Computed values

At the r²SCAN level, rhombohedral YGaB<sub>2</sub>O<sub>6</sub> (R-3) shows an electron band mass of 0.66 m_e.

According to r²SCAN, Ru5Sn7 (I4mm) has a C11 of 230 GPa, a C12 of 111 GPa, a C13 of 108 GPa, a C33 of 184 GPa, a C44 of 55.1 GPa and a C66 of 70.7 GPa.

According to r2SCAN+U+rVV10, Al2VCl8 (C2/c) (at 300 K) has a lattice thermal conductivity along [001] of 1.6 W/m·K.

According to r2SCAN+U, trigonal LiPbPuBr<sub>6</sub> (P-31c) has an EFG V<sub>zz</sub> (Br) of 14.0 ×10²¹ V/m², a bromine electric field gradient (EFG) asymmetry parameter of 0.84, a Br quadrupolar coupling magnitude of 105 MHz and a highest zero-field quadrupole resonance frequency of the Br nuclei of 58.2 MHz.